{"compound": "C13H17NO4S", "space_group": "P21", "method": "r²SCAN+rVV10", "N 2p orbital occupancy per atom": 3.9, "VBM-referenced center of mass of the occupied N 2p partial DOS [eV]": -5.24, "S 3p orbital occupancy per atom": 1.3, "VBM-referenced center of mass of the occupied S 3p partial DOS [eV]": -7.39}
{"compound": "Sr3Sc2TeO9", "space_group": "P-3m1, no. 164", "method": "HSE06", "computed lowest direct bandgap [eV]": 5.16, "computed band gap with SOC [eV]": 5.09, "computed lowest direct bandgap including spin-orbit interaction [eV]": 5.17}
{"compound": "ordered Zr2In0.5Ga0.5", "space_group": "I422, no. 97", "method": "PET-OMAD-S (machine-learned potential)", "c44 [GPa]": 68.23, "isotropic Poisson ratio (VRH)": 0.276, "longitudinal sound speed in the polycrystalline material [km/s]": 4.852, "polycrystalline shear wave velocity [km/s]": 2.699, "Θ_D (elastic) [K]": 324.0}
{"compound": "Ag4HgGe2S7", "space_group": "Cc, no. 9", "system": "antisite silver on the mercury sublattice, at the chemical potential limit most favorable to the defect", "method": "r²SCAN with HSE06 band edges", "ΔH_f (E_F = E_VBM + E_g/2) [eV]": -0.04}
{"compound": "ilmenite-type KSbO3", "method": "r²SCAN", "C15 [GPa]": 9.5}
{"compound": "ThPuBr5", "space_group": "P21/m, no. 11", "method": "r²SCAN+rVV10", "computed band gap with SOC [eV]": 0.00}
{"compound": "Ir2Cu", "space_group": "P-3m1", "method": "r²SCAN", "shear modulus G [GPa]": 146, "modulus of elasticity [GPa]": 375, "Poisson ratio (ν)": 0.29, "mass density [g/cm³]": 18.4, "incompressibility K [GPa]": 290, "A^U": 0.75}
{"compound": "Pt10NiPd", "space_group": "P2/m, no. 10", "method": "PBEsol+DMFT", "max. long-lived d moment (PM state) [μ_B]": 0.474, "largest instantaneous d-shell magnetic moment [μ_B]": 1.050, "quasi-particle mass in units of the bare band mass": 1.229}
{"compound": "In3Al2PSb4", "space_group": "R3m, no. 160", "system": "ε_biax = +1% in the (0001) plane", "method": "r²SCAN", "wavenumber of the lowest-lying optical phonon at the Brillouin zone centre (negative if imaginary) [cm⁻¹]": 29.10}
{"compound": "Y2Ti2O5S2 (101)", "space_group": "I4/mmm, no. 139", "system": "film thickness 7.4 Å", "method": "r²SCAN+rVV10", "surface formation energy [J/m^2]": 1.2}
{"compound": "Sc2Ni9Zn", "space_group": "P4/mmm, no. 123", "method": "r²SCAN", "net spin moment [μB/atom]": 0.2}
{"compound": "TlMoOI4", "space_group": "C2", "method": "HSE06", "largest unsigned sphere-projected magnetic moment among molybdenum sites [μ_B]": 0.41}
{"compound": "RbUOCl4", "space_group": "C2/m, no. 12", "method": "r²SCAN+rVV10", "ΔE_hull [meV/atom]": 0.0, "cohesive energy [eV atom⁻¹]": 4.61, "mass density [g/cm³]": 4.30, "E_form (SOC) [eV atom⁻¹]": -2.493}
{"compound": "Mg2ZnGeO4", "space_group": "C2/m, no. 12", "method": "r²SCAN", "electron effective mass [m0]": 0.80}
{"compound": "Cs2SnI6", "space_group": "Fm-3m, no. 225", "method": "r²SCAN+rVV10", "first-neighbor distance r(Sn–I) [Å]": 2.87, "first-neighbor distance r(Cs–I) [Å]": 4.11}
{"compound": "Ce2Fe12Co5", "space_group": "R-3m", "method": "r²SCAN + SOC", "spin magnetization μ₀M [T]": 1.70}
{"compound": "CaLiYIn", "space_group": "F-43m", "system": "on the lattice of CaLiScIn", "method": "r²SCAN", "wavenumber of the lowest-lying optical phonon at the Brillouin zone centre (negative if imaginary) [cm⁻¹]": 131.5}
{"compound": "Mg3TeO6", "space_group": "R3, no. 146", "system": "missing oxygen atom, site 9b, x/a = 0.05, y/b = 0.37, z/c = 0.28", "method": "r²SCAN with HSE06 band edges", "remark": "further charges may be stable", "number of unpaired spins in charge state +2": 0.00, "number of unpaired spins in charge state +1": 1, "number of unpaired spins in charge state 0": 0.00}
{"compound": "Mg2Sc6O", "space_group": "Fm-3m, no. 225", "system": "ε_biax = -3.6% in the (001) plane", "method": "r²SCAN", "DOS near E_F (about ±0.2 eV) [states/eV per atom]": 1.040, "strain energy [meV/atom]": 19.83, "mean in-plane normal stress in the tension-positive convention [GPa]": -4.463}
{"compound": "NbRuTe", "space_group": "R-3m, no. 166", "method": "r²SCAN+rVV10", "remark": "metallic, and in good metals electrons carry most of the heat", "ratio of bulk to shear moduli (K/G)": 2.02, "longitudinal wave velocity [km/s]": 3.49, "transverse elastic wave velocity v_t [km/s]": 1.91, "Debye-averaged speed of sound [km/s]": 2.13, "θ_Debye [K]": 223, "minimum phonon thermal conductivity [W/mK]": 0.50}
{"compound": "magnesium (0001) bonded to tantalum hemicarbide (01−11)", "method": "r²SCAN+rVV10", "ideal work of separation (W_sep) [J/m^2]": 2.52, "work of adhesion (capped at twice the metal surface energy) [J/m^2]": 1.33, "contact angle θ [degrees]": 0, "interlayer distance at the interface [Å]": 2.21}
{"compound": "HfAu4Hg", "space_group": "C2/m, no. 12", "method": "vdW-DF-cx", "DOS near E_F (about ±0.2 eV) [states/eV per atom]": 0.334}
{"compound": "ZrSnO4", "space_group": "I41/a, no. 88", "system": "p-type conduction", "method": "r²SCAN + SOC", "maximum S²σ/τ at 300 K [×10¹⁰ W/(m K² s)]": 24, "maximum S²σ/τ at 600 K [×10¹⁰ W/(m K² s)]": 41, "maximum S²σ/τ at 900 K [×10¹⁰ W/(m K² s)]": 45}
{"compound": "Hg3ZrSe2Cl6", "space_group": "P-3m1, no. 164", "method": "r²SCAN", "r2SCAN-calculated gap in the absence of spin-orbit effects [eV]": 3.15}